First-principles data

Within the study of adsorption in HSE06+D4 (starting from r2SCAN's structures), cubic ScZr3N4(100) surface [Pm-3m] (remark: on one of two sides that nearly tie) is found to have an E_ads of CO (HSE06+D4) of -1.10 eV.

tetragonal ZrTaN(001) surface [P4/nmm] was studied in the study of adsorption in HSE06+D4 (starting from r2SCAN's structures), where its E_ads of CO (HSE06+D4) equals -0.85 eV.

Within the study of adsorption in HSE06+D4 (starting from r2SCAN's structures), tetragonal TiW7(100) surface [P4/mmm] is found to have an E_ads of CO (HSE06+D4) of -3.29 eV.